NiSbTe (#156) | r2SCAN+rVV10 | solar absorptivity of a planar surface: 37 % | plasmonic FOM (−Re ε/Im ε) at 633 nm: 0.17 | spectral reflectance at 633 nm: 63 % | luminous transmittance in daylight (10 nm film): 18 % | absolute reflectance anisotropy between polarizations at 633 nm: 5 points | ⟨ε2^inter⟩ (λ = 800–2500 nm): 26.1
Na2Li3Hg2Bi5 (I4mm) | r2SCAN+rVV10 | solar absorptivity of a planar surface: 24 % | plasmonic FOM (−Re ε/Im ε) at 633 nm: 2.20 | spectral reflectance at 633 nm: 67 % | luminous transmittance in daylight (10 nm film): 52 % | absolute reflectance anisotropy between polarizations at 633 nm: 65 points
YPdIn2 (Cmcm) | r2SCAN | solar absorptivity of a planar surface: 43 % | plasmonic FOM (−Re ε/Im ε) at 633 nm: 0.19 | spectral reflectance at 633 nm: 56 % | luminous transmittance in daylight (10 nm film): 26 % | absolute reflectance anisotropy between polarizations at 633 nm: 9 points | ⟨ε2^inter⟩ (λ = 800–2500 nm): 30.1
Li3Ge (R-3m) | r2SCAN | solar absorptivity of a planar surface: 50 % | plasmonic FOM (−Re ε/Im ε) at 633 nm: 0.00 | spectral reflectance at 633 nm: 27 % | luminous transmittance in daylight (10 nm film): 47 % | absolute reflectance anisotropy between polarizations at 633 nm: 36 points | plasma frequency anisotropy ωp,mid/ωp,max along the principal axes: 0.78
Pt6Si (#123) | r2SCAN | solar absorptivity of a planar surface: 32 % | plasmonic FOM (−Re ε/Im ε) at 633 nm: 0.44 | spectral reflectance at 633 nm: 65 % | luminous transmittance in daylight (10 nm film): 23 % | absolute reflectance anisotropy between polarizations at 633 nm: 10 points | ⟨ε2^inter⟩ (λ = 800–2500 nm): 41.9
Nb2PdAl3 (#194) | r2SCAN+rVV10 | solar absorptivity of a planar surface: 42 % | plasmonic FOM (−Re ε/Im ε) at 633 nm: 0.00 | spectral reflectance at 633 nm: 54 % | luminous transmittance in daylight (10 nm film): 21 % | absolute reflectance anisotropy between polarizations at 633 nm: 4 points | ⟨ε2^inter⟩ (λ = 800–2500 nm): 44.6
Mo2In7C (#164) | r2SCAN | solar absorptivity of a planar surface: 19 % | plasmonic FOM (−Re ε/Im ε) at 633 nm: 1.18 | spectral reflectance at 633 nm: 83 % | luminous transmittance in daylight (10 nm film): 13 % | absolute reflectance anisotropy between polarizations at 633 nm: 7 points | ⟨ε2^inter⟩ (λ = 800–2500 nm): 103.4
BaZn2Si2 (#139) | r2SCAN | solar absorptivity of a planar surface: 49 % | plasmonic FOM (−Re ε/Im ε) at 633 nm: 0.00 | spectral reflectance at 633 nm: 50 % | luminous transmittance in daylight (10 nm film): 20 % | absolute reflectance anisotropy between polarizations at 633 nm: 6 points | plasma frequency anisotropy ωp,mid/ωp,max along the principal axes: 1